Simulation summary

AuNa$_{4}$I$_{5}$ (R$\bar{3}$m, no. 166); HSE06; volume per atom 32.7 Å3/atom
AuRbC$_{2}$ (P4$_{2}$/mmc, no. 131); HSE06; a-axis length 5.181 Å; c-axis length 8.367 Å; density 4.531 g cm⁻³; mean NN distance 1.957 Å; mean nearest-neighbour (NN) distance of gold for a coordination number of 2 1.973 Å
V2CrRuN4 (P3m1), -1.2% uniaxial strain along [1-100]; PET-OMAD-S (machine-learned potential); strain energy 1.559 meV atom⁻¹; uniaxial stress (+ tensile, − compressive) -5.218 GPa
Ga$_{3}$Er (Pm$\bar{3}$m, no. 221); isotropic Eliashberg theory in r²SCAN; isotropic Eliashberg T$_{c}$ 3.2 K
GaAg$_{4}$Mg (P4/mmm, no. 123); r²SCAN; reflectance (λ = 450 nm) 76 %; reflectance (λ = 550 nm) 73 %; reflectance (λ = 633 nm) 71 %; reflectance (λ = 650 nm) 72 %
La(SeO3)F (P-1); r²SCAN (remark: without LO-TO splitting); ω$_{max}$(Γ) 843 cm-1
Be2SnGeP4 (I-4); r²SCAN; r2SCAN gap without SOC 1.16 eV
L10 RhTi; r²SCAN; imaginary dielectric function ε$_{2}$ (interband only) at 3 eV 20; imaginary dielectric function ε$_{2}$ (interband only) at 5 eV 12
MgCaSi (Pnma, no. 62); B3LYP; E$_{f}$ -0.52 eV atom⁻¹
SnMg$_{2}$GeN$_{4}$ (Pmn2$_{1}$, no. 31), Al-for-Ge substitution; r²SCAN with HSE06 band edges (remark: further charges may be stable); ZPL (e⁻ capture at q = 0) 1.82 eV; reorganization energy for electron capture by the q = 0 defect 0.50 eV; mean energy of the phonons coupled to electron capture by a center of charge 0 60 meV; lower bound on the electron–phonon coupling strength (Huang–Rhys S) for electron capture at defect charge 0 8.3; classical barrier for nonradiative electron capture in the 0 charge state 0.87 eV; emission peak energy for radiative electron capture in charge state 0 1.32 eV
Ti2Ru (I4/mmm), (100) surface, 7.6 Å film; PBEsol; WF 3.73 eV
WTaAgO$_{6}$ (R3, no. 146); r²SCAN; EFG tensor eigenvalue V$_{zz}$ for Ag 3.74 ×10²¹ V/m²; quadrupole asymmetry parameter for silver 0.00; EFG tensor eigenvalue V$_{zz}$ for Ta 4.33 ×10²¹ V/m²; quadrupole asymmetry parameter for tantalum 0.00; absolute value of the nuclear quadrupole coupling constant of tantalum 332 MHz; highest Ta NQR frequency 71.1 MHz
Y$_{3}$Al$_{5}$O$_{12}$(110)/Cs$_{2}$GeF$_{6}$(110); r²SCAN+rVV10 with HSE06 band edges; valence band discontinuity ΔE$_{v}$ (positive if higher in the film) 3.32 eV; conduction band discontinuity ΔE$_{c}$ (positive if higher in the film) 0.77 eV
PtSeS/MoSeTe heterobilayer; r²SCAN+rVV10; interfacial binding energy (E$_{b}$) 16.47 meV/Å^2; interlayer distance d 3.586 Å; interface dipole potential step 0.279 eV
BeZn$_{4}$S$_{5}$ (I$\bar{4}$m2, no. 119), F-for-S substitution, Wyckoff 2c, x = 0, y = 0.5, z = 0.25, in the chemical potential limit that most favors the defect; r²SCAN with HSE06 band edges; formation energy for E$_{F}$ in the middle of the band gap 2.28 eV
CuBC$_{4}$N$_{4}$ (P$\bar{4}$3m, no. 215), biaxially strained by -2.4% in the (111) plane; r²SCAN+D3(BJ) (remark: without LO-TO splitting); ω$_{max}$(Γ) 2328 cm-1
3R-GaCuO$_{2}$, (10$\bar{1}$0) in-plane biaxial strain of +1%, no out-of-plane cell relaxation; PBEsol; strain energy 3.161 meV atom⁻¹; mean in-plane stress σ$_{∥}$ (positive = tensile) 4.531 GPa
Bi$_{4}$P$_{6}$Se$_{18}$ (P$\bar{1}$, no. 2), N-for-Se substitution, atomic position 2i: 0.3, 0.19, 0.24; r²SCAN+rVV10 with HSE06 band edges (remark: further charges may be stable); (-1/0) acceptor level above the valence band 0.33 eV; (-1/0) acceptor level below the conduction band 1.72 eV
Al$_{2}$CaS$_{4}$ (Cccm, no. 66); r²SCAN; rms vibrational amplitude of calcium along a single axis at T = 0 K 0.059 Å; rms vibrational amplitude of aluminum along a single axis at T = 0 K 0.052 Å; rms vibrational amplitude of sulfur along a single axis at T = 0 K 0.053 Å
Sr$_{4}$As$_{2}$HBr (R$\bar{3}$m, no. 166); PBEsol; C$_{13}$ 18.79 GPa; C$_{33}$ 24.72 GPa; C$_{44}$ 21.20 GPa; ν$_{H}$ 0.245; longitudinal sound velocity v$_{l}$ (polycrystalline) 3.398 km/s; isotropic aggregate V$_{S}$ 1.975 km/s
CoSi(100) on top of TiW(100) [bcc (100)]; r²SCAN+rVV10; work of separation 4.62 J m-2; minimum interfacial distance 2.44 Å; V$_{CPD}$ 0.79 eV
NdRh2P (Cmcm); r²SCAN; rigidity modulus 65 GPa; E-modulus 172 GPa
Ba2BN2F (Pnma), Si on B's site; r²SCAN with HSE06 band edges; no-phonon line energy for hole trapping by the defect in charge state -1 1.97 eV
VHgCsCl$_{6}$ (C2, no. 5); r²SCAN+U+rVV10; energy above the convex hull 60 meV atom⁻¹; density 3.44 g cm⁻³; formation energy with SOC -1.417 eV atom⁻¹